DFT results

Nb7B2 (space group I4/mmm) / DFT (r2SCAN) / total magnetic moment: 0.00 μB per formula unit
U3Co2Si7 (space group No. 65) / DFT (r2SCAN) / total magnetic moment per formula unit: 0.00 μB
PuPt2 (space group No. 227) / hybrid DFT (HSE06) / total magnetization: 5.21 μB per formula unit
CaLaAgSi2 (space group No. 63) / DFT (r2SCAN) / total magnetization per formula unit: 0.00 μ_B
Fe6Co (space group No. 139) / DFT (r2SCAN) / magnetic moment per formula unit: 17.73 μB
Ni37O40 (space group No. 139) / r2SCAN+U / total spin moment: 0.00 μB per formula unit
LiTl3F4 (space group No. 35) / r2SCAN+rVV10 / total magnetic moment per formula unit: 0.00 μB
Mg3Se2S (space group No. 71) / r2SCAN+rVV10 / net magnetic moment: 0.00 μB/formula unit
B2 RhFe (space group Pm-3m) / DFT-PBEsol / total spin moment per formula unit: 4.19 μB
Na3MnIn3S8 (space group No. 166) / DFT (r2SCAN) / net moment per formula unit: 0.00 μB
CuCl2 (space group No. 61) / DFT (r2SCAN) (remark: the magnetic order is undecided) / net magnetic moment: 0.00 μB per formula unit
Gd(NO3)(OH)2 (space group No. 4) / r2SCAN+rVV10 / magnetic moment: 0.00 μB/formula unit